DFT results

When monoclinic KLaO3Pd [C2/m] is calculated with r2SCAN, the volume of the unit cell is 385.4 Å³, the number of formula units Z is 4 and the volume per atom is 16.06 Å³.

We ran PET-OMAD-S (machine-learned potential) on orthorhombic Ga2LaZr2 [Fmmm] and found that its unit cell volume (20 atoms) is 454.3 Å³.

When cubic S4Sc2Zn [Fd-3m] is calculated with AM05, the unit cell volume is 1131 Å³ and the number of formula units Z is 8.

We ran LDA on L21 Cu2InSc and found that its cell volume V (16 atoms) is 243.7 Å³.